DFT results

tin niobate (SnNb2O6) [P-3] by DFT (r2SCAN) -> unit-cell volume (9 atoms) 126.0 Å³
Zn2In2GaGe [P1] by PET-MAD-S 1.6 (machine-learned potential) (remark: doubtful) -> unit-cell volume (6 atoms) 120.5 Å³
ZrCl [R-3m] by r²SCAN+D4 -> unit-cell volume (hexagonal axes) 276.0 Å³, number of atoms in the cell 12
CuAu-ordered GaAlN2 by WC -> unit-cell volume 44.66 Å³, number of formula units Z 1
Hf4ZrS9Te [P3m1] by optB88-vdW -> unit-cell volume 342.5 Å³, number of atoms in the cell 15
Ru2Re2EuB4 [P-4] by DFT (PBE) -> unit-cell volume (Z = 2) 231.5 Å³, volume per atom 12.86 Å³
Li2Sr3CaY2Mg10N12 [P3m1] by DFT (r2SCAN) -> unit-cell volume 400.8 Å³, number of atoms in the cell 30
magnesium carbonate (MgCO3) [P321] by DFT (PBEsol) -> unit-cell volume (15 atoms) 141.3 Å³
Mn2ZrSnO6 [R3] by rigid-ion Morse (force field) -> unit-cell volume (hexagonal axes, Z = 3) 362.6 Å³
HgPbS2 [R-3m] by DFT (LDA) -> unit-cell volume (hexagonal axes, 12 atoms) 265.6 Å³
Al3Pd2Y [P6/mmm] by DFT (r2SCAN) -> unit-cell volume (Z = 1) 104.6 Å³
HgPbSe2 [P3m1] by hybrid DFT (HSE06) -> unit-cell volume 120.5 Å³, number of formula units Z 1
Cr4HfSe8 [P-3m1] by SevenNet-l3i5 (machine-learned potential) -> unit-cell volume 276.9 Å³, number of formula units Z 1, volume per atom 21.30 Å³
Si3Ge5 [R3m] by DFT (PBEsol) -> unit-cell volume (hexagonal axes) 519.8 Å³, number of formula units Z 3
nickel monosilicide (NiSi) [Pmmn] by DFT (LDA) -> unit-cell volume 43.86 Å³, number of formula units Z 2, volume per atom 10.97 Å³
AlBaGe [I41md] by DFT (r2SCAN) -> unit-cell volume 338.4 Å³, number of formula units Z 4
hexagonal WO3 [P6/mmm] by SevenNet-0 (machine-learned potential) -> unit-cell volume 188.4 Å³, number of atoms in the cell 12
Ge2N2O [Cmc21] by MACE-MPA-0 (machine-learned potential) -> unit-cell volume (Z = 4) 283.1 Å³
tantalum hemicarbide (Ta2C) [R-3m] by DFT (r2SCAN) -> unit-cell volume (hexagonal axes) 498.2 Å³, number of atoms in the cell 36
PtCo5Mn2 [P4/mmm] by PET-OMat-S (machine-learned potential) -> unit-cell volume (Z = 1) 91.23 Å³, volume per atom 11.40 Å³
TaMgCaN3 [C2] by DFT (PBEsol) -> unit-cell volume (24 atoms) 331.8 Å³
Ni5InCu4Bi2 [Cm] by MACE-MPA-0 (machine-learned potential) -> unit-cell volume 346.1 Å³, number of atoms in the cell 24
PmNd2Rb3S6 [C2/m] by r²SCAN+rVV10 -> unit-cell volume (24 atoms) 693.6 Å³
Sc4ZrHg [P4/mmm] by DFT (PBEsol) -> unit-cell volume (Z = 1) 134.6 Å³